First-principles data

| compound | space group | system | functional | remark | calculated smallest direct gap [eV] | measured |
|---|---|---|---|---|---|---|
| Sb2S3 | C2/m | -4.5% uniaxial strain along [100] | PBE0@PBE | - | 1.936 | unstrained Sb2S3 (Pnma): smallest direct gap 1.72 eV (single crystal, optical absorption) |
| monoclinic CuITe2 | #14 | (110)-oriented surface, 8.0 Å thick | HSE06 hybrid DFT | doubtful: the step to a band edge, which was taken from another method's bands, may not hold here | 0.370 | bulk CuITe2 (P21/c): optical gap 1.2 eV (single crystal, 298 K, spectral reflectance) |
| monoclinic GeO8Si3 | #5 | -3% [001] uniaxial strain, lateral dimensions fixed | SCAN | - | 5.401 | - |
| tetragonal lithium indate (LiInO2) | #141 | biaxially strained by -1% in the (001) plane | PBE+D3 | - | 2.329 | - |